Calculated properties

Within r2SCAN+rVV10, amorphous titanium silicon oxide (Si/(Ti+Si) = 0.47) (remark: a learned potential made the glass) is found to have a density of 2.920 g cm⁻³, a Young's modulus (Y) of 78.736 GPa, an average cation coordination number of 4.564, an average distance between bonded atoms of 1.772 angstrom and a per-atom formation energy of -3.109 eV/atom.
Within DFT (r2SCAN), Hg2CaGe (Fm-3m) is found to have a density of 9.215 g cm⁻³, an average nearest-neighbor distance of 3.110 angstrom, a cell parameter a of 7.182 angstrom and an average distance from the Hg site to its 8 nearest neighbors of 3.110 angstrom.
hexagonal Lu5Ge3C (P63/mcm) was studied in DFT (r2SCAN), where its density equals 9.95 g cm⁻³.
rhombohedral Bi10Se3 (R-3m) was studied in rev-vdW-DF2, where its density equals 9.00 g cm⁻³ and its DOS at E_F equals 0.11 per eV per atom.
monoclinic La4CoGa (C2/c) was studied in DFT (r2SCAN), where its density equals 6.45 g cm⁻³.
amorphous Hf90Zr10 oxide was studied in r2SCAN+rVV10 (remark: a learned potential made the glass), where its density equals 9.16 g cm⁻³.
Within DFT (r2SCAN), Sr4Te3 (R-3m) is found to have a density of 4.16 g cm⁻³, a signed distance to the hull of all other phases (positive above) of 58 meV per atom, a crystal binding energy relative to isolated atoms of 3.69 eV/atom and a DOS at E_F of 0.21 per eV per atom.
amorphous Si54Al29B17 oxide was studied in r2SCAN+rVV10 (remark: a learned potential made the glass), where its density equals 2.328 g cm⁻³, its Young's modulus (Y) equals 64.651 GPa, its average cation coordination number equals 3.886, its average distance between bonded atoms equals 1.632 angstrom and its per-atom formation energy equals -2.923 eV/atom.
cubic Ti2TcFe (Fm-3m) was studied in DFT (r2SCAN), where its density equals 7.43 g cm⁻³, its signed distance to the hull of all other phases (positive above) equals 6 meV per atom, its crystal binding energy relative to isolated atoms equals 5.45 eV/atom and its DOS at E_F equals 0.47 per eV per atom.
tetragonal Cu2AuTaTe4 (P-42m) was studied in r2SCAN+rVV10, where its density equals 7.81 g cm⁻³, its signed distance to the hull of all other phases (positive above) equals -5 meV per atom and its crystal binding energy relative to isolated atoms equals 4.07 eV/atom.
AlIn3S2Se4 (Cm) was studied in hybrid DFT (HSE06), where its density equals 3.838 g cm⁻³, its average nearest-neighbor distance equals 2.395 angstrom, its cell parameter a equals 13.65 angstrom, its cell parameter along the b axis equals 7.483 angstrom, its lattice parameter c equals 7.261 angstrom and its conventional unit cell angle β equals 118.8 °.
CuHg2GaS4 (I-4) was studied in DFT (r2SCAN), where its density equals 6.26 g cm⁻³, its signed distance to the hull of all other phases (positive above) equals 17 meV per atom and its crystal binding energy relative to isolated atoms equals 2.89 eV/atom.
Within hybrid DFT (HSE06), orthorhombic Mg2AgGaSe2S2 (Fmm2) is found to have a density of 3.905 g cm⁻³, an average nearest-neighbor distance of 2.400 angstrom, a cell parameter a of 8.294 angstrom, a cell parameter along the b axis of 8.309 angstrom, a lattice parameter c of 11.06 angstrom and a S–neighbour distance averaged over the 4 closest atoms of 2.452 angstrom.
Within DFT (r2SCAN), rhombohedral Er2GeS (R-3m) is found to have a density of 8.06 g cm⁻³, a signed distance to the hull of all other phases (positive above) of 38 meV per atom and a DOS at E_F of 0.18 per eV per atom.
Within r2SCAN+rVV10, triclinic C10H8AgN2O10V4 (P-1) is found to have a density of 2.73 g cm⁻³.
Measurements on CdTe (F-43m) find a density of 5.85 g/cm³ (300 K). Measurements on CdTe (zincblende, F-43m) find a cohesive energy of 2.08 eV per atom. CdTe (P6422) was studied in r2SCAN+rVV10, where its density equals 6.47 g cm⁻³, its signed distance to the hull of all other phases (positive above) equals 72 meV per atom and its crystal binding energy relative to isolated atoms equals 2.36 eV/atom.
Pd5B (P21/c) was studied in DFT (r2SCAN), where its density equals 10.86 g cm⁻³, its signed distance to the hull of all other phases (positive above) equals -3 meV per atom, its crystal binding energy relative to isolated atoms equals 4.68 eV/atom and its DOS at E_F equals 0.31 per eV per atom.
triclinic Cs2CuVTe3S (P-1) was studied in DFT (r2SCAN), where its density equals 4.49 g cm⁻³ and its crystal binding energy relative to isolated atoms equals 3.37 eV/atom.
Within r2SCAN+rVV10, antiperovskite Ba3SnO is found to have a density of 5.65 g cm⁻³, a signed distance to the hull of all other phases (positive above) of -69 meV per atom, a crystal binding energy relative to isolated atoms of 4.27 eV/atom and a DOS at E_F of 0.02 per eV per atom.
rhombohedral UHfNb2C4 (R3m) was studied in DFT (r2SCAN), where its density equals 10.85 g cm⁻³, its signed distance to the hull of all other phases (positive above) equals 39 meV per atom, its crystal binding energy relative to isolated atoms equals 7.57 eV/atom and its DOS at E_F equals 0.57 per eV per atom.
Within DFT (r2SCAN), Na16In4GeTe12 (I23) is found to have a density of 4.03 g cm⁻³, a signed distance to the hull of all other phases (positive above) of 39 meV per atom and a crystal binding energy relative to isolated atoms of 2.66 eV/atom.
a-SiSrOx (Si:Sr = 77:23) was studied in r2SCAN+rVV10 (remark: a learned potential made the glass; the cells have voids), where its density equals 2.85 g cm⁻³.
Within r2SCAN+rVV10, a-Hf-Al-Sr-O-N (cation ratio Hf:Al:Sr = 53:34:13, N/(N+O) = 0.46) (remark: a learned potential made the glass) is found to have a density of 7.09 g cm⁻³.
Ni–Zr–Cu amorphous alloy (59 at.% Ni, 34 at.% Zr and 7 at.% Cu) was studied in DFT (r2SCAN) (remark: a learned potential made the glass), where its density equals 8.03 g cm⁻³.